compound; symmetry; theory; result
Ba2HgTeO6; C2/m, #12; r²SCAN; unit cell volume (20 atoms) 306.6 Å³
GeZrO4; P-4m2, #115; SevenNet-0 (machine-learned potential); "unit cell volume 66.61 Å³; number of atoms in the cell 6"